Computed values

## NaRuPb2O6 (R3)
DFT-PBEsol results
elastic stiffness c13: 49.42 GPa
elastic stiffness c33: 66.62 GPa
elastic stiffness c44: 32.73 GPa
highest spin magnetic moment among all atomic sites: 0.722 Bohr magnetons
Poisson's ratio from the Hill-averaged bulk and shear moduli: 0.308
isotropic aggregate VP: 3.790 km s⁻¹